Ca2SbH2 (space group I4/mmm, no. 139) by DFT (r2SCAN) => magnetic moment 0.00 Bohr magnetons per atom
PdGa (space group Pnma) by DFT (r2SCAN) => magnetic moment 0.00 Bohr magnetons per atom
ZnCu5O8 (space group I-4m2, no. 119) by DFT (r2SCAN) => magnetic moment 0.00 Bohr magnetons per atom
HfNiBe (space group Pnma) by DFT (r2SCAN) => magnetic moment 0.00 Bohr magnetons per atom
Heusler Rh2MnSn (space group Fm-3m) by DFT (PBE) => magnetic moment 1.20 Bohr magnetons per atom [experiment: saturation moment per atom 0.775 μB (Heusler, 5 K)]
Y2NBr2 (space group R-3m, no. 166) by rev-vdW-DF2 => magnetic moment 0.00 Bohr magnetons per atom
Nb2Hf3B6 (space group Cmmm, no. 65) by DFT (r2SCAN) => magnetic moment 0.00 Bohr magnetons per atom
Be2RhTi (space group Fm-3m, no. 225) by DFT (r2SCAN) => magnetic moment 0.00 Bohr magnetons per atom
BN (space group P-6m2, no. 187) by DFT (r2SCAN) => magnetic moment 0.01 Bohr magnetons per atom
AlPd3 (space group Pm-3m, no. 221) by DFT (r2SCAN) => magnetic moment 0.00 Bohr magnetons per atom
ZnGeAsP (space group Cc, no. 9) by hybrid DFT (HSE06) => magnetic moment 0.00 Bohr magnetons per atom
Zr5Au2O (space group I4/mmm) by DFT (r2SCAN) => magnetic moment 0.00 Bohr magnetons per atom
AlLaGe (space group I4_1md, no. 109) by DFT (PBE) => magnetic moment 0.00 Bohr magnetons per atom
MnC2O4 (space group P2_1/c, no. 14) by r2SCAN+U+rVV10 => magnetic moment 0.00 Bohr magnetons per atom
Ni3Bi4Se3 (space group R-3m, no. 166) by DFT (r2SCAN) => magnetic moment 0.00 Bohr magnetons per atom
K2CN2 (space group P6_3mc, no. 186) by DFT (r2SCAN) => magnetic moment 0.00 Bohr magnetons per atom
AgLiS (space group C2/m, no. 12) by r2SCAN+rVV10 => magnetic moment 0.00 Bohr magnetons per atom
GaLiSi2N4 (space group Pc, no. 7) by hybrid DFT (HSE06) => magnetic moment 0.00 Bohr magnetons per atom
LuAgS2 (space group I4_1md, no. 109) by DFT (r2SCAN) => magnetic moment 0.00 Bohr magnetons per atom
CsLu2S2I3 (space group C2/m) by DFT (PBE) => magnetic moment 0.00 Bohr magnetons per atom
NbOBr2 (space group C2, no. 5) by optB86b-vdW => magnetic moment 0.00 Bohr magnetons per atom
Cd2SCl2 (space group P-3m1, no. 164) by r2SCAN+D4 => magnetic moment 0.00 Bohr magnetons per atom
Lu5Na2K2CsO10 (space group R-3m, no. 166) by r2SCANh => magnetic moment 0.00 Bohr magnetons per atom
PbV2O6 (space group C2/m) by DFT (r2SCAN) => magnetic moment 0.00 Bohr magnetons per atom